Calculations on AgAl (space group P-3m1, trigonal) with DFT (PBE) yield a unit cell volume of 68.37 Å³ and a number of atoms in the cell of 4.

With r²SCAN+U, we obtain for Mn2F5 (space group P4/n, tetragonal) a unit cell volume of 187.5 Å³ and a number of atoms in the cell of 14.